Simulation summary

* LaPd2In5 [Immm]: DFT-r2SCAN Vzz at the La nucleus 11.5 ×10²¹ V/m², EFG asymmetry (La) 0.04, magnitude of the La quadrupole coupling constant 57.5 MHz, La NQR frequency ν_NQR (highest line) 12.3 MHz, Vzz at the Pd nucleus 0.96 ×10²¹ V/m², EFG asymmetry (Pd) 0.23
* CaZn3Al4 [P4/mmm]: DFT-r2SCAN Vzz at the Ca nucleus 1.72 ×10²¹ V/m², EFG asymmetry (Ca) 0.00, magnitude of the Ca quadrupole coupling constant 1.70 MHz, Ca NQR frequency ν_NQR (highest line) 0.364 MHz, Vzz at the Al nucleus -0.25 ×10²¹ V/m², EFG asymmetry (Al) 0.52
* HfCl4 [C2/c]: r2SCAN+rVV10 Vzz at the Hf nucleus -9.29 ×10²¹ V/m², EFG asymmetry (Hf) 0.26, magnitude of the Hf quadrupole coupling constant 757 MHz, Hf NQR frequency ν_NQR (highest line) 161 MHz
* C28H28MnN6O12 [P-1]: r2SCAN+rVV10 Vzz at the Mn nucleus -5.08 ×10²¹ V/m², EFG asymmetry (Mn) 0.09, magnitude of the Mn quadrupole coupling constant 40.6 MHz, Mn NQR frequency ν_NQR (highest line) 12.1 MHz
* Hf3PdAl3Ge2 [P-62m]: DFT-r2SCAN Vzz at the Ge nucleus -5.31 ×10²¹ V/m², EFG asymmetry (Ge) 0.00, magnitude of the Ge quadrupole coupling constant 25.2 MHz, Ge NQR frequency ν_NQR (highest line) 4.20 MHz
* K4OsO4 [I4/m]: DFT-r2SCAN Vzz at the K nucleus 2.61 ×10²¹ V/m², EFG asymmetry (K) 0.15, magnitude of the K quadrupole coupling constant 3.80 MHz, K NQR frequency ν_NQR (highest line) 1.91 MHz, Vzz at the O nucleus -2.25 ×10²¹ V/m², EFG asymmetry (O) 0.92
* ordered Y2Te2.5Se0.5 [C2/m]: r2SCAN+rVV10 Vzz at the Se nucleus -3.10 ×10²¹ V/m², EFG asymmetry (Se) 0.36
* Am2O2Cl [P-3m1]: DFT-r2SCAN Vzz at the O nucleus 0.10 ×10²¹ V/m², EFG asymmetry (O) 0.00, magnitude of the O quadrupole coupling constant 0.059 MHz, O NQR frequency ν_NQR (highest line) 0.018 MHz, Vzz at the Cl nucleus 2.01 ×10²¹ V/m², EFG asymmetry (Cl) 0.00
* La6RhTe2 [P-62m]: r2SCAN+rVV10 Vzz at the Rh nucleus 11.5 ×10²¹ V/m², EFG asymmetry (Rh) 0.00, Vzz at the Te nucleus -6.59 ×10²¹ V/m², EFG asymmetry (Te) 0.00
* La2NiZnC [P4/mmm]: DFT-r2SCAN Vzz at the C nucleus -2.93 ×10²¹ V/m², EFG asymmetry (C) 0.00
* Fr2AuI7 [I4/mmm]: r2SCAN+rVV10 Vzz at the Fr nucleus -0.116 ×10²¹ V/m², EFG asymmetry (Fr) 0.00
* Cs2UI5Br [Cm]: r2SCAN+U Vzz at the Br nucleus 6.32 ×10²¹ V/m², EFG asymmetry (Br) 0.19, magnitude of the Br quadrupole coupling constant 47.2 MHz, Br NQR frequency ν_NQR (highest line) 23.7 MHz